Simulation summary

## RhSb (space group P63/mmc), 121Sb Mössbauer spectrum
r²SCAN results
antimony isomer shift referenced to InSb: 1.08 mm/s
Mössbauer quadrupole coupling of antimony: -4.24 mm/s
electric field gradient Vzz at Sb: 9.68 ×10²¹ V/m²
Sb quadrupolar asymmetry parameter ηQ: 0.00

## Au3Pr3Sb4 (space group I-43d), antimony-121 Mössbauer spectra
r2SCAN+rVV10 results
antimony isomer shift referenced to InSb: 0.42 mm/s
Mössbauer quadrupole coupling of antimony: 10.22 mm/s
electric field gradient Vzz at Sb: -23.3 ×10²¹ V/m²
Sb quadrupolar asymmetry parameter ηQ: 0.00